We ran PBEsol, quasi-harmonic to first order, at constant pressure, with the electrons' part, if any on EuHfZr2N4 (R3m) and found that its PBEsol specific heat at constant pressure at 300 K is 165.6 J/(mol K). When tetragonal tantalum arsenide (TaAs) (I41md) is calculated with DFT (PBEsol), the lowest optical phonon frequency at Γ (imaginary shown as negative) is 125.4 cm-1, the orientation-averaged linear thermal expansion coefficient αL(300 K) is 6.003 ppm/°C, the macroscopic Grüneisen parameter at 300 K is 1.513, the Cp at 300 K is 46.70 J/(mol K) and the 298.15 K entropy is 60.24 J/(mol K). When trigonal SrGaGeH (P3m1) is calculated with PET-OMAD-S (machine-learned potential), the 298.15 K entropy is 118.88 J/(mol K). We ran PBEsol, harmonic on cubic ZrNi2Zn (Fm-3m) and found that its ω_upper/ω_lower for the first phonon band gap (PBEsol, 1 if none) is 1.1, its harmonic ZPVE at the GGA-PBEsol level is 28.7 meV per atom, its vibrational entropy at 298 K (PBEsol) is 140.0 J/(mol K) and its constant-volume heat capacity at 298 K (PBEsol, harmonic approximation) is 94.8 J/(mol K). When trigonal GeSi2 (P3m1) is calculated with PET-OMAD-S (machine-learned potential), the 298.15 K entropy is 72.48 J/(mol K). When cubic LiRuGa2 (Fm-3m) is calculated with DFT (PBEsol), the lowest optical phonon frequency at Γ (imaginary shown as negative) is 174.1 cm-1, the orientation-averaged linear thermal expansion coefficient αL(300 K) is 12.50 ppm/°C, the macroscopic Grüneisen parameter at 300 K is 1.741, the Cp at 300 K is 92.92 J/(mol K) and the 298.15 K entropy is 124.32 J/(mol K). When elpasolite-type K2LiFeF6 (Fm-3m) is calculated with harmonic phonons (r²SCAN+U, with PBE+U's Born charges), the r2SCAN+U vibrational entropy S_vib at 298 K is 259 J/(mol K), the lowest vibrational frequency among modes that double the unit cell (r2SCAN with Hubbard U, negative for an unstable mode) is 76 cm-1, the high-to-low edge ratio of the lowest vibrational band gap in r2SCAN with a Hubbard U correction (1 if no gap exists) is 1.15, the max. phonon frequency at q = 0 (r2SCAN+U, without NAC) is 534 cm-1, the lowest phonon frequency ω_min in r2SCAN+U (negative if imaginary, otherwise set to 0) is 0 cm-1 and the r2SCAN+U frequency of the lowest zone-center optical mode (imaginary reported as negative) is 90 cm-1. When hexagonal close-packed magnesium (Mg) (at 2 GPa) is calculated with PET-OMAD-S (machine-learned potential), the 298.15 K entropy is 29.64 J/(mol K). In the lab, Mg (P63/mmc) at ambient pressure shows a standard entropy of 32.68 J/(mol K) (298.15 K). We ran PET-OMAD-S (machine-learned potential) on rock-salt RbI (Fm-3m) and found that its orientation-averaged linear thermal expansion coefficient αL(300 K) is 43.58 ppm/°C, its macroscopic Grüneisen parameter at 300 K is 1.662, its Cp at 300 K is 52.80 J/(mol K) and its 298.15 K entropy is 120.52 J/(mol K). When RbI (Fm-3m) is measured, the linear thermal expansion coefficient is 39.7 10⁻⁶/K (NaCl structure, 298 K, X-ray camera), the Grüneisen parameter is 1.51 (300 K), the heat capacity is 51.86 J/(mol K) (rock salt, single crystal, 298 K) and the standard entropy is 28.21 cal/(mol K) (298 K). We ran DFT (PBEsol) on tetragonal ordered BeSe0.5S0.5 (P-4m2) and found that its orientation-averaged linear thermal expansion coefficient αL(300 K) is 6.415 ppm/°C, its macroscopic Grüneisen parameter at 300 K is 0.832, its Cp at 300 K is 38.02 J/(mol K) and its 298.15 K entropy is 36.74 J/(mol K). When cubic ordered Al0.75In0.25P (P-43m) is calculated with PET-OMAD-S (machine-learned potential), the orientation-averaged linear thermal expansion coefficient αL(300 K) is 3.310 ppm/°C, the macroscopic Grüneisen parameter at 300 K is 0.476, the Cp at 300 K is 42.54 J/(mol K) and the 298.15 K entropy is 48.80 J/(mol K). When trigonal ordered Si0.5Ge0.5 (P3m1) is calculated with PET-OMAD-S (machine-learned potential), the 298.15 K entropy is 26.27 J/(mol K). We ran DFT (PBEsol) on monoclinic Mg6BiAs3 (Cm) and found that its orientation-averaged linear thermal expansion coefficient αL(300 K) is 14.42 ppm/°C, its macroscopic Grüneisen parameter at 300 K is 1.189, its Cp at 300 K is 237.5 J/(mol K) and its 298.15 K entropy is 348.4 J/(mol K). When triclinic Li2WO5H2 (P1) is calculated with a learned potential, harmonic, on a structure that the potential relaxed and DFT didn't, the edge ratio ν_high/ν_low of the lowest-lying vibrational band gap predicted by an ML potential (1 for a gapless spectrum) is 1.03, the vibrational zero-point energy calculated with a machine learning force field is 121.7 meV per atom and the harmonic lattice entropy at 298 K from ML force field phonons is 183 J/(mol K). We ran PET-OMAD-S (machine-learned potential) on AuCu3-type LaTl3 and found that its lowest optical phonon frequency at Γ (imaginary shown as negative) is 55.32 cm-1, its orientation-averaged linear thermal expansion coefficient αL(300 K) is 24.70 ppm/°C, its macroscopic Grüneisen parameter at 300 K is 2.382, its Cp at 300 K is 104.08 J/(mol K) and its 298.15 K entropy is 224.04 J/(mol K). When rhombohedral AlRh (R-3m) is calculated with DFT (PBEsol), the orientation-averaged linear thermal expansion coefficient αL(300 K) is 8.663 ppm/°C, the macroscopic Grüneisen parameter at 300 K is 1.959, the Cp at 300 K is 45.44 J/(mol K) and the 298.15 K entropy is 50.54 J/(mol K).